Simulation summary

Ni$_2$CuSn (Fm-3m, no. 225), uniaxial strain ∥ [110]: +2%; HSE; density of states within about 0.2 eV of the Fermi level: 0.377 states/eV per atom; mean Fermi velocity: 8.908 10⁵ m/s; energy relative to the unstrained cell: 1.174 meV/atom; uniaxial stress, positive in tension: 1.296 GPa
C$_2$H$_{12}$FFeN$_6$O$_8$S$_2$ (C2/c, no. 15); r2SCAN+rVV10; nearest neighbours (N–H): 1.01 Å; nearest neighbours (C–N): 1.33 Å; nearest neighbours (O–S): 1.45 Å; nearest neighbours (Fe–F): 1.94 Å
BiRuO4 (Pc), 99Ru Mössbauer spectrum; r²SCAN; isomer shift against Ru metal (Ru): -0.05 mm/s; quadrupole coupling (Ru): -0.87 mm/s; field gradient Vzz (Ru): -11.2 ×10²¹ V/m²; field gradient's asymmetry (Ru): 0.04
Na$_2$WO$_4$ (disodium tungstate) (I4$_1$/amd, no. 141), Ta at the W position, 1 out of 4; LDA; net spin moment of the cell: 1 μB; largest spin moment on one atom: 0.224 μB